Computed values

Within r²SCAN, RbBiH (P-1) is found to have a conventional cell volume of 201.0 Å³, a number of atoms in the cell of 6 and a volume per atom of 33.50 Å³. Within PET-MAD-S 1.6 (machine-learned potential), vacancy-ordered double perovskite Cs2HfBr6 (Fm-3m) is found to have a conventional cell volume (36 atoms) of 1301 Å³ and a volume per atom of 36.15 Å³. Within r²SCAN, hexagonal ScCoSn (P-62m, No. 189) is found to have a conventional cell volume of 157.4 Å³ and a number of atoms in the cell of 9. Within LDA, L10 CuNi (remark: doubtful) is found to have a conventional cell volume (Z = 1) of 20.75 Å³. RhPdPb (Pnma) was studied in r²SCAN, where its conventional cell volume equals 207.2 Å³, its number of atoms in the cell equals 12 and its volume per atom equals 17.27 Å³. monoclinic TlFeS2 (C2/m, No. 12) was studied in r²SCAN, where its conventional cell volume (16 atoms) equals 392.8 Å³. Within PBEsol, MgBeSe2 (P3m1) is found to have a conventional cell volume of 85.31 Å³ and a number of atoms in the cell of 4. LaBiGa2O6 (R3) was studied in LDA, where its conventional cell volume (hexagonal axes, Z = 3) equals 343.9 Å³ and its volume per atom equals 11.46 Å³. trigonal SrPbH2O2ClBr (P3m1, No. 156) was studied in MS1, where its conventional cell volume equals 159.1 Å³ and its number of atoms in the cell equals 8. Within PET-OMat-S (machine-learned potential), Sr2TiBiO6 (Fm-3m) is found to have a conventional cell volume (40 atoms) of 576.1 Å³ and a volume per atom of 14.40 Å³. orthorhombic ZrMn2Al10 (Cmcm, No. 63) was studied in r²SCAN, where its conventional cell volume equals 803.9 Å³ and its number of formula units Z equals 4. Within PET-OMat-S (machine-learned potential), orthorhombic ordered In0.8Ga0.2P0.4As0.6 (Imm2, No. 44) is found to have a conventional cell volume (20 atoms) of 541.2 Å³ and a volume per atom of 27.06 Å³. NbAuAl2 (P4/mmm) was studied in PBEsol, where its conventional cell volume equals 64.49 Å³, its number of formula units Z equals 1 and its volume per atom equals 16.12 Å³. trigonal Na2CeAs2 (P-3m1, No. 164) was studied in r2SCAN+rVV10, where its conventional cell volume equals 126.7 Å³ and its number of formula units Z equals 1. Within MACE-MPA-0 (machine-learned potential), Au2CoSn (F-43m) is found to have a conventional cell volume of 276.8 Å³ and a number of formula units Z of 4. tetragonal CsNaCdS2 (I-4m2, No. 119) was studied in r2SCAN+D3(BJ), where its conventional cell volume equals 273.1 Å³ and its number of atoms in the cell equals 10.